When MoIrSi [F-43m, cubic] is calculated with DFT (PBE), the E_form is -0.3 eV per atom.